crystal, space group, theory, E_hull [meV atom⁻¹], cohesive energy of the solid [eV per atom], D(EF) [per eV per atom], band value of the electronic specific heat coefficient [mJ/(mol K²)], ρ_calc [g/cm3]
Mg5Pd2In5, C2/m, r²SCAN, 58, 2.69, 0.36, 10.2, 5.80
Y3In, Immm, r²SCAN, 45, 4.02, 0.84, 7.96, 5.30